DFT results

According to r2SCAN with HSE06 band edges, ReTa on amorphous Al2O3 (remark: a learned potential made the glass; doubtful) has a p-type SBH of 4.622 eV.
According to r2SCAN+rVV10, Sn4Te3S (R-3m) has a L* (CIELAB colour) of 87, a CIE 1976 a* coordinate of 0.00, a b* coordinate in CIELAB colour space of 0.00 and a CIELAB chroma C* of 0.00.
At the r2SCAN+U level, monoclinic titanium monoxide (C2/m) (at 300 kelvin) shows a κph ∥ a of 23 W m⁻¹ K⁻¹, a b-direction phonon thermal conductivity kph of 22 W m⁻¹ K⁻¹ and a lattice thermal conductivity along the c axis of 19 W m⁻¹ K⁻¹. In experiments on TiO (cubic NaCl type, Fm-3m), the thermal conductivity is 11 W/(m K).
According to r2SCAN, Sc3Ru2 (P4/mmm) has a magnetization of 0.081 T and a spin polarisation at the Fermi level of 17 %.
According to PBEsol, Ag3AuInSn (P3m1) (remark: doubtful: the cell is unstable against strain in DFT) has an elastic tensor component C11 of 112.2 GPa, an elastic tensor component C12 of 106.3 GPa, an elastic tensor component C13 of 69.85 GPa, an elastic tensor component C33 of 141.5 GPa and an elastic tensor component C44 of 1.21 GPa.
According to r2SCAN+U, TlCe(SO4)2 (R-3m) has an energy above hull (E_hull) of 11 meV per atom and a crystal density of 5.21 g/cm3.
According to r2SCAN+rVV10, PtTeCl2 (P21/m) has an average Bader charge of Pt of -0.02 e, an average Bader charge of Te of 0.94 e and an average Bader charge of Cl of -0.46 e.
According to r2SCAN+rVV10, I-42d AgAlSe2(101) on I-42d CdSnP2(101) (remark: this method missed its lab check) has a valence-band offset (film minus the substrate) of -0.24 eV and a conduction-band offset (film minus the substrate) of 0.70 eV.
At the r2SCAN+U level, NaCd2PuO6 (R3) shows a cadmium 4d occupation number per atom of 9.9, a DOS-weighted average of E − E_VBM over occupied Cd 4d states of -6.49 eV, a plutonium 6d occupation number per atom of 1.7, a DOS-weighted average of E − E_VBM over occupied Pu 6d states of -3.46 eV, a plutonium 5f occupation number per atom of 4.7 and a DOS-weighted average of E − E_VBM over occupied Pu 5f states of -1.85 eV.
According to BLYP, CaRuNiSi2 (I-4m2) (remark: doubtful: it includes the strain energy of another functional's geometry) has a formation energy of -0.62 eV per atom.
According to PET-OMat-S (machine-learned potential), PtCu6Ga (P-6m2) has a bulk modulus K of 144 GPa.
At the r2SCAN+rVV10 level, Pb3US6 (P2_1/c) shows an energy above hull (E_hull) of 64 meV per atom, an E_coh per atom of 4.27 eV per atom, a crystal density of 6.73 g/cm3 and a DFT+SOC formation energy of -0.836 eV per atom.
According to r2SCAN, cadmium borohydride (P4_2nm) has a mean Bader basin volume V_Bader of Cd of 18.6 Å³, a mean Bader basin volume V_Bader of B of 3.9 Å³ and a mean Bader basin volume V_Bader of H of 9.7 Å³.
At the r2SCAN level, the point defect Ga_Ti in melt-quenched amorphous O60Sr20Ti20 (site average) (remark: the same calculation in HSE06 failed its lab check; a learned potential made the glass) shows a (−/0) acceptor level above the valence band of 0.54 eV, a (2−/−) double acceptor level above the valence band of 3.57 eV and a (3−/2−) triple acceptor level above the valence band of 3.81 eV.
At the r2SCAN+rVV10 level, AuSbTe (P3m1) shows an unscreened Drude plasma energy of 6.45 eV, a ħω of the lowest plasmon of 16.03 eV, a localized surface plasmon resonance quality factor −ε1/ε2 at 633 nm of 1.4, a solar absorptivity of the opaque material of 17 %, a T_vis of a 10 nm film of 16 % and a bandwidth of hyperbolic dispersion of 0.00 eV.
According to PET-OMat-S (machine-learned potential), MgSc3Au2 (P4/mmm) has a shear modulus (VRH average) of 26.33 GPa, a polycrystalline Young's modulus (Hill) of 70.04 GPa, an elastic tensor component C11 of 98.80 GPa, an elastic tensor component C12 of 69.95 GPa, an elastic tensor component C13 of 60.41 GPa and an elastic tensor component C33 of 67.23 GPa.